Simulation summary

Within r²SCAN, monoclinic Mg3Cd3S2Te4 (space group Pm, No. 6) is found to have an avg. NN distance at the Mg site (4 neighbors) of 2.686 Å.